orthorhombic HoCoAl (space group No. 38) by PBE -> unit cell volume (Z = 8) 414.7 Å³
anatase (TiO2) by r²SCAN -> unit cell volume (Z = 4) 136.8 Å³